Task: estimate the r²SCAN+rVV10 result for trigonal IrGe4(10-11) grown on cubic gallium nitride (110) (remark: this method failed a lab check: work of separation).
Answer: W_sep 1.82 J/m²

Q: What does r²SCAN+rVV10 give for tetragonal barium titanate (100) grown on orthorhombic Sr3Sn2O7(100)?
A: The W_sep is 2.94 J/m², the closest atomic contact across the interface is 1.92 angstrom and the interface dipole barrier is 2.43 eV.

Q: What does r²SCAN+rVV10 give for bcc chromium(100) grown on fcc copper(100), coincidence cell 4?
A: The W_sep is 2.84 J/m², the closest atomic contact across the interface is 2.42 angstrom and the contact potential across the interface is -0.813 eV.

Task: estimate the r²SCAN+rVV10 result for antifluorite potassium telluride (111) grown on Ruddlesden-Popper Ba2ZrS4(001).
Answer: W_sep 0.39 J/m², closest atomic contact across the interface 2.97 angstrom and interface dipole barrier -0.97 eV

Task: estimate the r²SCAN+rVV10 result for the osmium(0001)/Ta-terminated tantalum nitride (10−12) (tungsten carbide structure) interface.
Answer: W_sep 4.99 J/m², metal–substrate work of adhesion Wa (not exceeding 2σ_metal) 4.99 J/m², wetting angle 68 degrees and film–substrate separation 1.79 angstrom

Task: estimate the r²SCAN+rVV10 result for the aluminum(111)/scandium nitride (001) (rock salt type) interface (remark: this method failed its lab check).
Answer: W_sep 1.39 J/m², metal–substrate work of adhesion Wa (not exceeding 2σ_metal) 1.39 J/m² and wetting angle 70 degrees

Q: What does r²SCAN+rVV10 give for trigonal Ag2BaS2(0001) grown on hexagonal molybdenum diselenide (0001)?
A: The W_sep is 0.499 J/m², the closest atomic contact across the interface is 2.87 angstrom and the interface dipole barrier is 0.329 eV.

Q: What does r²SCAN+rVV10 give for I41/amd YSi2(001) on Fm-3m Pt(100)?
A: The W_sep is 5.93 J/m², the closest atomic contact across the interface is 2.35 angstrom and the contact potential across the interface is -1.32 eV.

Task: estimate the r²SCAN+rVV10 result for tetragonal dimolybdenum boride (101) grown on hexagonal niobium gallium carbide (0001).
Answer: W_sep 5.26 J/m², closest atomic contact across the interface 2.38 angstrom and contact potential across the interface -0.642 eV

Task: estimate the r²SCAN+rVV10 result for cubic boron phosphide (110) grown on cubic germanium(110).
Answer: W_sep 2.12 J/m², closest atomic contact across the interface 2.05 angstrom and interface dipole barrier 0.68 eV

Task: estimate the r²SCAN+rVV10 result for tetragonal titanium trialuminide (001) grown on cubic lead sulfide (100) (remark: this method failed a lab check: work of separation).
Answer: W_sep 1.84 J/m²

Q: What does r²SCAN+rVV10 give for Pn-3m Cu2O(111) on R-3m Al4C3(0001)?
A: The W_sep is 1.39 J/m², the closest atomic contact across the interface is 1.87 angstrom and the interface dipole barrier is 0.781 eV.